First-principles data

- Sr2Al3O6F (P-1): r²SCAN theoretical bandgap 5.15 eV
- TaMnP (Pnma): r²SCAN atomic volume 13.2 A^3/atom